{"formula": "α-ThSi2-type LaSi2", "case": "spin-paired calculation", "xc": "r2SCAN meta-GGA", "formation energy [eV/atom]": -0.70, "experiment": "LaSi2 (I41/amd): formation enthalpy -44.4 kcal/mol (298 K)"}